DFT results

| Formula | Space group | Case | Method | Remark | Result |
|---|---|---|---|---|---|
| O4PtSn | Cmmm | - | r²SCAN | - | crystallographic density Dx 9.09 g/cc; E_compound − E_competing phases 27 meV atom⁻¹; atomisation energy per atom 4.60 eV atom⁻¹ |
| amorphous Zr67Hf25Ta8 oxide | - | - | r2SCAN+rVV10 | a learned potential made the glass; this method failed its lab check; its conductivities tend to be low | thermal conductivity (Allen-Feldman, 600 K) 1.11 W/m-K |
| Ag2GeS4Si | Pmn21 | - | r²SCAN | - | energy separation between the two highest valence bands 0.00 eV |
| NiO4Ta | P2/c | - | r2SCAN+U | - | me* 0.86 m0 |
| CaZn5 | P6/mmm | - | r²SCAN | - | rms Fermi velocity √⟨v_F²⟩ 0.92 ×10⁶ m/s; ω_log 13 meV; α²F(ω)/ω-weighted RMS phonon energy 15 meV; EPC constant λ × second moment of the phonon energy ⟨ω²⟩ 99 meV²; phonon energy at 50% of the integrated e-ph coupling strength λ 12 meV; phonon cutoff energy 32 meV |
| SnZr2 | P63/mmc | - | PET-OMat-S (machine-learned potential) | - | G_VRH 49.68 GPa; VRH-averaged elastic modulus E 128.0 GPa; C11 173.6 GPa; C12 84.71 GPa; C13 46.07 GPa; C33 207.4 GPa |
| Ni(001) deposited on La2SiO5(−101) (X1 oxyorthosilicate type) | - | - | r2SCAN+rVV10 with HSE06 band edges | - | Schottky barrier Φn 2.82 eV |
| AgHSe | Ama2 | - | r²SCAN | - | nearest-neighbour H–Se distance 1.47 angstrom; nearest-neighbour Ag–Se distance 2.66 angstrom |
| CaFeMnP2 | I-4m2 | - | MACE-MPA-0 (machine-learned potential) | doubtful: it relaxed to a cell whose proportions differ from the given one's by over 8% | E_form -0.85 eV atom⁻¹ |
| Mn6N2NiPd | P4/mmm | - | r²SCAN | - | elastic stiffness C11 264 GPa; elastic stiffness C12 62.3 GPa; elastic stiffness C13 77.6 GPa; elastic stiffness C33 266 GPa; elastic stiffness C44 77.8 GPa; elastic stiffness C66 59.7 GPa |
| SrCa5Se6 | C2/m | holes | HSE06 + SOC | - | highest power factor normalised by the relaxation time at 300 K 5.7 ×10¹⁰ W/(m K² s); highest power factor normalised by the relaxation time at 600 K 15 ×10¹⁰ W/(m K² s); highest power factor normalised by the relaxation time at 900 K 28 ×10¹⁰ W/(m K² s) |
| TiPtZn | Cmcm | - | r²SCAN | - | V/N 15.3 Å3/atom |